We ran r2SCAN on Ca3LaNi2 (space group C2/m) and found that its cell volume V is 699.1 Å³ and its number of formula units Z is 4.
We ran PBEsol on CaAl2Te4 (space group P4/nbm) and found that its cell volume V is 422.6 Å³ and its number of formula units Z is 2.
When ZnWS4 (space group I222) is calculated with r2SCAN+rVV10, the cell volume V (Z = 2) is 300.1 Å³.
We ran r2SCAN on Zn3CdSe4 (space group P-43m) and found that its cell volume V is 193.4 Å³ and its number of formula units Z is 1.
When SnCd3Hf4O12 (space group Im-3) is calculated with PBEsol, the cell volume V (Z = 2) is 506.6 Å³ and the volume per atom is 12.66 Å³.
When CdZn7Te8 (space group R3m) is calculated with MACE-MPA-0 (machine-learned potential), the cell volume V (hexagonal axes) is 1472 Å³, the number of formula units Z is 3 and the volume per atom is 30.68 Å³.
When In2GaAlO6 (space group R3) is calculated with PBE, the cell volume V (hexagonal axes, 30 atoms) is 337.3 Å³ and the volume per atom is 11.24 Å³.
We ran r2SCAN+U on Cu2Ta3NbO11 (space group P21) and found that its cell volume V is 419.2 Å³, its number of atoms in the cell is 34 and its volume per atom is 12.33 Å³.
When NbO2 (space group C2/m) is calculated with vdW-DF2, the cell volume V (Z = 8) is 348.5 Å³ and the volume per atom is 14.52 Å³.
When Mg3Cd2ZnO6 (space group C2/m) is calculated with revPBE, the cell volume V is 274.4 Å³ and the number of atoms in the cell is 24.
We ran GFN1-xTB (tight binding) on LiPd7 (space group Fm-3m) and found that its cell volume V (Z = 4) is 491.3 Å³.
We ran r2SCAN+rVV10 on FeTa4Te4 (space group Cccm) and found that its cell volume V (Z = 4) is 1033 Å³.